{"compound": "Cu3Au3Nb2Te8", "space_group": "R3m, rhombohedral", "system": "temperature: 600, bands: hse06, carriers: holes, doping: 19", "method": "phonons at Γ and the response to a field (r²SCAN)", "low-frequency dielectric constant used as input to AMSET": 10.0, "effective POP energy [meV]": 13}
{"compound": "MgCd2Se3", "space_group": "Cmc21, orthorhombic", "system": "temperature: 600, bands: hse06, carriers: electrons, doping: 19", "method": "phonons at Γ and the response to a field (r²SCAN+rVV10)", "low-frequency dielectric constant used as input to AMSET": 8.4, "effective POP energy [meV]": 28}
{"compound": "AlTe (aluminum monotelluride)", "space_group": "P63/mmc, hexagonal", "system": "temperature: 600, bands: hse06, carriers: holes, doping: 19", "method": "phonons at Γ and the response to a field (r²SCAN+rVV10)", "low-frequency dielectric constant used as input to AMSET": 8.5, "effective POP energy [meV]": 36}
{"compound": "MgSb2", "space_group": "I4122", "system": "temperature: 300, bands: hse06, carriers: holes, doping: 19", "method": "phonons at Γ and the response to a field (r²SCAN+rVV10)", "low-frequency dielectric constant used as input to AMSET": 17.7, "effective POP energy [meV]": 18}
{"compound": "Y2TeSe2", "space_group": "Immm, orthorhombic", "system": "temperature: 600, carriers: holes, doping: 19", "method": "phonons at Γ and the response to a field (r²SCAN+rVV10)", "low-frequency dielectric constant used as input to AMSET": 14.4, "effective POP energy [meV]": 26}
{"compound": "ZrNF (zirconium nitride fluoride)", "space_group": "P21/c, monoclinic", "method": "phonons at Γ and the response to a field (r²SCAN)", "low-frequency dielectric constant used as input to AMSET": 21.0, "effective POP energy [meV]": 72}
{"compound": "RaTaNbSe4", "space_group": "Pbcm, orthorhombic", "system": "temperature: 600, bands: hse06, carriers: holes, doping: 19", "method": "phonons at Γ and the response to a field (r²SCAN)", "low-frequency dielectric constant used as input to AMSET": 15.3, "effective POP energy [meV]": 12}
{"compound": "Li2MgGeTe4", "space_group": "I-4", "method": "phonons at Γ and the response to a field (r²SCAN+rVV10)", "low-frequency dielectric constant used as input to AMSET": 8.2, "effective POP energy [meV]": 31}
{"compound": "BaCdSnP2", "space_group": "R-3m, rhombohedral", "system": "temperature: 600, bands: hse06, carriers: holes, doping: 19", "method": "phonons at Γ and the response to a field (r²SCAN+rVV10)", "low-frequency dielectric constant used as input to AMSET": 24.3, "effective POP energy [meV]": 28}
{"compound": "Y3AlO6", "space_group": "Cmc21, orthorhombic", "method": "phonons at Γ and the response to a field (r²SCAN)", "low-frequency dielectric constant used as input to AMSET": 13.2, "effective POP energy [meV]": 68}
{"compound": "RbCu2TaS4", "space_group": "Ama2", "method": "phonons at Γ and the response to a field (r²SCAN)", "low-frequency dielectric constant used as input to AMSET": 7.6, "effective POP energy [meV]": 11}
{"compound": "Pb7Bi4Te11Se2", "space_group": "P-1, triclinic", "system": "temperature: 600, bands: hse06, carriers: electrons, doping: 19", "method": "phonons at Γ and the response to a field (r²SCAN+rVV10)", "low-frequency dielectric constant used as input to AMSET": 129.4, "effective POP energy [meV]": 15}